First-principles data

Compound	Symmetry	System	Theory	Result
moncheite (platinum ditelluride)	-	-	r2SCAN+rVV10	E_exf per unit area 26.5 meV/Å^2
I1 In1 Pb2 Te2	Cmcm	orbitals: I In Pb Te	r2SCAN+rVV10	E_exf per unit area 26.0 meV/Å^2; relative I-s weight at the valence band edge of the isolated layer 1 %; I p-orbital character of the VBM in the freestanding monolayer 0.00 %; relative In-s weight at the valence band edge of the isolated layer 24 %; In p-orbital character of the VBM in the freestanding monolayer 4 %; relative Pb-s weight at the valence band edge of the isolated layer 3 %
BaBi2O4	R-3m	-	r2SCAN+rVV10	E_exf per unit area 19.9 meV/Å^2; exfoliation energy per atom 40 meV/atom; ionization potential (IP) of the isolated layer 4.77 eV
Br2 Cd1 Cl2 In2	C2/m	-	r2SCAN+rVV10	E_exf per unit area 14.9 meV/Å^2; exfoliation energy per atom 66 meV/atom; ionization potential (IP) of the isolated layer 6.12 eV; electron affinity of an isolated layer 2.92 eV